Calculated properties

Calculations on C14 ZrAl2 with r2SCAN meta-GGA yield a conventional cell volume of 210.6 Å³ and a number of formula units Z of 4. With DFT-LDA, we obtain for chalcopyrite MgSiN2 a conventional cell volume (16 atoms) of 167.1 Å³. Calculations on ordered Hf0.5Zr0.5O2 (space group I41/a, No. 88) with r2SCAN meta-GGA yield a conventional cell volume (24 atoms) of 267.0 Å³. Calculations on tetragonal Ba2MgAl4Si (space group P4mm, No. 99) with GGA-PBE yield a conventional cell volume of 410.7 Å³ and a number of formula units Z of 2. Calculations on NaTlS2 (space group I41/amd) with r2SCAN meta-GGA yield a conventional cell volume of 363.5 Å³ and a number of atoms in the cell of 16. Calculations on cubic Mn6InGaC2 (space group Fm-3m, No. 225) with PET-OMat-S (machine-learned potential) yield a conventional cell volume of 461.8 Å³ and a number of atoms in the cell of 40. With DFT-LDA, we obtain for Sr2Ag8ZnHg (space group P-6m2) a conventional cell volume of 242.3 Å³ and a number of atoms in the cell of 12. Calculations on rhombohedral Ti2Ru3P2 (space group R3m, No. 160) with GGA-PBEsol yield a conventional cell volume (hexagonal axes) of 292.0 Å³, a number of atoms in the cell of 21 and a volume per atom of 13.91 Å³. With MACE-MPA-0 (machine-learned potential), we obtain for orthorhombic TaCr2N (space group Cmmm, No. 65) a conventional cell volume (Z = 2) of 93.07 Å³. Calculations on monoclinic ordered Ba0.5Ca0.5O2 (space group C2/m, No. 12) with r2SCAN+rVV10 yield a conventional cell volume (12 atoms) of 168.6 Å³. With r2SCAN meta-GGA, we obtain for Ag4In2SbAsSe8 (space group Cm) a conventional cell volume (Z = 2) of 891.6 Å³. Calculations on orthorhombic Ti6CuRhPt4 (space group Cmmm, No. 65) with PET-OMAD-S (machine-learned potential) yield a conventional cell volume (24 atoms) of 352.2 Å³. Calculations on rhombohedral VHfCN (space group R3m, No. 160) with PET-OMAD-S (machine-learned potential) yield a conventional cell volume (hexagonal axes) of 122.3 Å³ and a number of formula units Z of 3. Calculations on L11 CoPt (space group R-3m, No. 166) with GGA-PBEsol yield a conventional cell volume (hexagonal axes, Z = 3) of 78.30 Å³. With r2SCAN+rVV10, we obtain for hexagonal La(CO3)F (space group P-62m, No. 189) a conventional cell volume (18 atoms) of 221.8 Å³. Calculations on ramsdellite MnO2 (space group Pnma, No. 62) with r2SCAN+U yield a conventional cell volume of 119.5 Å³, a number of atoms in the cell of 12 and a volume per atom of 9.960 Å³. With GGA-PBEsol, we obtain for monoclinic Sc2FeSi2 (space group C2/m, No. 12) a conventional cell volume (20 atoms) of 315.6 Å³. With GGA-PBEsol, we obtain for rhombohedral GaAlO3 (space group R-3, No. 148) a conventional cell volume (hexagonal axes) of 274.2 Å³, a number of atoms in the cell of 30 and a volume per atom of 9.139 Å³. Calculations on tetragonal Li2TiMoO6 (space group P4/mmm, No. 123) with MACE-MPA-0 (machine-learned potential) yield a conventional cell volume (10 atoms) of 117.5 Å³. With SevenNet-0 (machine-learned potential), we obtain for Al2PSb (space group P1) a conventional cell volume of 396.2 Å³ and a number of formula units Z of 4. With GGA-PBEsol, we obtain for orthorhombic Al5P3Se3 (space group Pmm2, No. 25) a conventional cell volume (11 atoms) of 244.7 Å³. With r2SCAN+U, we obtain for monoclinic FeCrO4F (space group C2/c, No. 15) a conventional cell volume (Z = 4) of 369.9 Å³. With DFT-LDA, we obtain for chalcopyrite BeSiAs2 a conventional cell volume of 294.0 Å³ and a number of atoms in the cell of 16. With vdW-DF-cx, we obtain for Ga2AlB2N5 (space group R3m) a conventional cell volume (hexagonal axes) of 274.1 Å³ and a number of atoms in the cell of 30. Calculations on MgCd3(O2)4 (space group R-3) with r2SCANh yield a conventional cell volume (hexagonal axes) of 416.5 Å³ and a number of atoms in the cell of 36. With MACE-MPA-0+D3(BJ) (machine-learned potential), we obtain for tetragonal LiAgIn2Se4 (space group I-4, No. 82) a conventional cell volume of 424.7 Å³, a number of formula units Z of 2 and a volume per atom of 26.54 Å³. Calculations on rhombohedral Ba3Pt2AuAs3 (space group R32, No. 155) with PET-MAD-S 1.6 (machine-learned potential) yield a conventional cell volume (hexagonal axes, 27 atoms) of 716.4 Å³. Calculations on rock-salt SrTe with revPBE yield a conventional cell volume (Z = 4) of 313.2 Å³ and a volume per atom of 39.15 Å³. Calculations on hexagonal CoNiP (space group P-62m, No. 189) with PET-OMat-S (machine-learned potential) yield a conventional cell volume of 97.14 Å³, a number of atoms in the cell of 9 and a volume per atom of 10.79 Å³. Calculations on TaNbS4 (space group C2/m) with rev-vdW-DF2 yield a conventional cell volume of 455.6 Å³ and a number of formula units Z of 4. Calculations on trigonal SiC (space group P3m1, No. 156) with GGA-PBE yield a conventional cell volume (6 atoms) of 64.02 Å³ and a volume per atom of 10.67 Å³. With PET-MAD-S 1.6 (machine-learned potential), we obtain for SnGe5Se5Te (space group P3m1) a conventional cell volume of 302.8 Å³ and a number of atoms in the cell of 12.